tetragonal OSbSe (I4/mmm)
functional: TM
conventional cell volume: 225.7 Å³
number of formula units Z: 4
volume per atom: 18.81 Å³

hexagonal At3V (P6_3/mcm)
functional: r²SCAN+rVV10
unit-cell volume (8 atoms): 299.3 Å³
volume per atom: 37.41 Å³

rhombohedral ordered HgS0.8Te0.2 (R3m)
functional: PET-MAD-S 1.6 (machine-learned potential)
cell volume V (hexagonal axes, 30 atoms): 834.8 Å³

tetragonal Pd-Cu-Al compound PdCuAl4 (P4/mmm)
functional: PET-OMat-S (machine-learned potential)
conventional cell volume: 101.8 Å³
number of formula units Z: 1

orthorhombic bixbyite dimanganese trioxide
functional: r²SCAN0
unit-cell volume: 823.2 Å³
number of atoms in the cell: 80

Pb4C3Ge (P-4m2)
functional: PET-OMAD-S (machine-learned potential)
volume of the conventional unit cell: 169.5 Å³
number of atoms in the cell: 8

cubic Pu4BiAs3 (plutonium bismuth arsenide) (Pm-3m)
functional: DFT (PBEsol)
volume of the conventional unit cell (Z = 1): 207.0 Å³
volume per atom: 25.87 Å³

orthorhombic Ga2In2P3Sb (Amm2)
functional: vdW-DF-cx
unit cell volume: 408.1 Å³
number of formula units Z: 2

L12 PtNi3 (Pm-3m)
functional: SevenNet-l3i5 (machine-learned potential)
unit cell volume: 48.60 Å³
number of atoms in the cell: 4

ZrPd2Au (I4/mmm)
functional: EAM (force field)
unit cell volume (8 atoms): 142.3 Å³

tetragonal Au-Pd-In compound AuPd2In2 (I4mm)
functional: DFT (PBEsol)
unit cell volume (10 atoms): 180.2 Å³

tetragonal La3STe2 (I4/mmm)
functional: PET-OMAD-S (machine-learned potential)
volume of the unit cell (12 atoms): 360.0 Å³

tetragonal CaZnN (calcium zinc nitride) (P4/nmm)
functional: r2SCAN meta-GGA
unit cell volume (Z = 2): 93.84 Å³

tetragonal CuBe2InS4 (copper beryllium indium sulfide) (I-42m)
functional: r2SCAN meta-GGA
cell volume V (Z = 2): 281.8 Å³

orthorhombic Ti-V-Cr-Mo compound Ti2V10Cr3Mo (Pmmm)
functional: HSE06 hybrid DFT
unit cell volume: 210.8 Å³
number of formula units Z: 1

cubic F6Rb2Te (Fm-3m)
functional: PET-OMat-S (machine-learned potential)
cell volume V: 764.3 Å³
number of formula units Z: 4

Ca2Ga3 (Immm)
functional: HISS
unit cell volume: 233.4 Å³
number of atoms in the cell: 10

trigonal CEr2N2O2 (P-3m1)
functional: r2SCAN meta-GGA
cell volume V: 93.87 Å³
number of atoms in the cell: 7

orthorhombic AlB3Sb4 (Amm2)
functional: r2SCAN meta-GGA
conventional cell volume (16 atoms): 336.5 Å³

orthorhombic LaSSe2Yb (Cmc2_1)
functional: HSE06 hybrid DFT
unit cell volume (Z = 4): 513.9 Å³

SnSe7 (P-1)
functional: r²SCAN+rVV10
volume of the unit cell: 435.0 Å³
number of atoms in the cell: 16

orthorhombic Co3NiSi8 (cobalt nickel silicide) (Pmmm)
functional: GFN1-xTB (tight binding)
conventional cell volume (12 atoms): 166.7 Å³
volume per atom: 13.89 Å³

tetragonal Ba2Lu2O5 (barium lutetium oxide) (P4/mmm)
functional: PBEsol+D3(BJ)
unit-cell volume (Z = 1): 149.3 Å³

BaLu2O4 (Cmcm)
functional: HSE12s
unit cell volume: 419.2 Å³
number of atoms in the cell: 28